Computed values

Task: estimate the DFT-PBEsol result for SrPb2TeO6 (space group Fm-3m, cubic).
Answer: conventional cell volume (Z = 4) 606.4 Å³